Compound & Space group & System & Functional & Result & experiment \\
\hline
Lu₂Co₂Al & No. 71 & - & r²SCAN & product of resistivity and electron mean free path along the least favourable axis 25.5 ×10⁻¹⁶ Ω m² & - \\
Ca₂RuIrSn₄ & No. 38 & - & r²SCAN & average volume per atom 22.3 A^3/atom & - \\
Zr2CS MAX phase & P63/mmc & - & r²SCAN & shear modulus μ 119 GPa; Young modulus 290 GPa; Poisson ratio (ν) 0.22; density ρ 6.06 g cm⁻³; bulk modulus B 173 GPa; universal elastic anisotropy (AU) 0.09 & density = 6.2 g/cm³, bulk modulus = 186 GPa (MAX phase) \\
BaNi₂P₂ & No. 139 & (001) in-plane biaxial strain of +3.6% & vdW-DF & average volume per atom 20.0 A^3/atom & - \\